Computed values

Within DFT-r2SCAN, K3DySi2O7 (P63/mcm, no. 193) is found to have a vibrational free energy (50 K) of 70 meV/atom, a vibrational free energy (100 K) of 68 meV/atom, a vibrational free energy (200 K) of 56 meV/atom, a vibrational free energy (298 K) of 36 meV/atom, a vibrational free energy (600 K) of -60 meV/atom and a vibrational free energy (1000 K) of -240 meV/atom.
Within r²SCAN+rVV10, K2GeAs2 (Ibam, no. 72) is found to have a vibrational free energy (50 K) of 24 meV/atom, a vibrational free energy (100 K) of 18 meV/atom, a vibrational free energy (200 K) of -7 meV/atom, a vibrational free energy (298 K) of -43 meV/atom, a vibrational free energy (600 K) of -198 meV/atom and a vibrational free energy (1000 K) of -464 meV/atom.
Within DFT-r2SCAN, DyWB4 (Pbam, no. 55) is found to have a vibrational free energy (50 K) of 86 meV/atom, a vibrational free energy (100 K) of 85 meV/atom, a vibrational free energy (200 K) of 79 meV/atom, a vibrational free energy (298 K) of 66 meV/atom, a vibrational free energy (600 K) of -4 meV/atom and a vibrational free energy (1000 K) of -149 meV/atom.
Within DFT-r2SCAN, Al4CON2 (I-42m, no. 121) is found to have a vibrational free energy (50 K) of 94 meV/atom, a vibrational free energy (100 K) of 93 meV/atom, a vibrational free energy (200 K) of 90 meV/atom, a vibrational free energy (298 K) of 81 meV/atom, a vibrational free energy (600 K) of 25 meV/atom and a vibrational free energy (1000 K) of -102 meV/atom.
Within r²SCAN+rVV10, Ba2InGaS5 (Cmc21, no. 36) is found to have a vibrational free energy (50 K) of 32 meV/atom, a vibrational free energy (100 K) of 27 meV/atom, a vibrational free energy (200 K) of 7 meV/atom, a vibrational free energy (298 K) of -24 meV/atom, a vibrational free energy (600 K) of -161 meV/atom and a vibrational free energy (1000 K) of -403 meV/atom.
Within r²SCAN+rVV10, Sr3TaP3O (Pnma) is found to have a vibrational free energy (50 K) of 39 meV/atom, a vibrational free energy (100 K) of 35 meV/atom, a vibrational free energy (200 K) of 18 meV/atom, a vibrational free energy (298 K) of -10 meV/atom, a vibrational free energy (600 K) of -136 meV/atom and a vibrational free energy (1000 K) of -361 meV/atom.
AgZnF4 (P21/c, no. 14) was studied in DFT-r2SCAN, where its vibrational free energy (50 K) equals 43 meV/atom, its vibrational free energy (100 K) equals 40 meV/atom, its vibrational free energy (200 K) equals 25 meV/atom, its vibrational free energy (298 K) equals 0.0 meV/atom, its vibrational free energy (600 K) equals -116 meV/atom and its vibrational free energy (1000 K) equals -328 meV/atom.
Within r²SCAN+U, Mg14ZnNiO16 (Pmmm) is found to have a vibrational free energy (50 K) of 72 meV/atom, a vibrational free energy (100 K) of 72 meV/atom, a vibrational free energy (200 K) of 67 meV/atom, a vibrational free energy (298 K) of 56 meV/atom, a vibrational free energy (600 K) of -14 meV/atom and a vibrational free energy (1000 K) of -162 meV/atom.